PBEsol predicts that Sc2Pd2Pb [P4/mbm] (-3% biaxial strain in the (110) plane) has a volume of 18.4 Å³/atom.
r2SCAN predicts that rhombohedral CaCuNi2 [R3m] has an absorption of a small sphere in water (400 to 700 nm) of 16 μm²/μm³ and an absorption of a small sphere in water (700 to 1350 nm) of 5.6 μm²/μm³.
HSE06 gives monoclinic K2Te4UY [P2/m] a theoretical band gap of 1.31 eV.
anisotropic Eliashberg theory in r2SCAN predicts that Sc3InN2 [P63/mmc] has a superconducting temperature by anisotropic Eliashberg theory in r2SCAN, with any correction for spin-orbit coupling of 0.1 K.